Calculated properties

When Y4AuGa12 intermetallic (space group Im-3m, cubic) is calculated with r2SCAN, the unscreened plasma energy of free electrons is 4.08 eV, the lowest plasmon is 14.13 eV, the plasmonic quality −ε1/ε2 at 633 nm is 0.29, the sunlight absorbed by an opaque piece is 31 %, the daylight through a 10 nm film is 13 % and the mean interband ε2 from 800 to 2500 nm is 59. We ran r2SCAN on MgTiZn6 intermetallic (space group P4/mmm, tetragonal) and found that its unscreened plasma energy of free electrons is 5.52 eV, its least unscreened plasma energy over polarisations is 5.33 eV, its lowest plasmon is 13.21 eV, its sunlight absorbed by an opaque piece is 36 %, its daylight through a 10 nm film is 16 % and its width of hyperbolic range is 0.00 eV. We ran r2SCAN on W5Al intermetallic (space group Cmmm, orthorhombic) and found that its unscreened plasma energy of free electrons is 4.02 eV, its least unscreened plasma energy over polarisations is 3.23 eV, its sunlight absorbed by an opaque piece is 41 %, its daylight through a 10 nm film is 13 %, its width of hyperbolic range is 0.00 eV and its mean interband ε2 from 800 to 2500 nm is 41. We ran r2SCAN on ordered Zr2In0.5Al0.5C (space group P-6m2, hexagonal) and found that its unscreened plasma energy of free electrons is 3.83 eV, its least unscreened plasma energy over polarisations is 1.72 eV, its lowest plasmon is 15.96 eV, its sunlight absorbed by an opaque piece is 49 %, its daylight through a 10 nm film is 28 % and its width of hyperbolic range is 0.00 eV.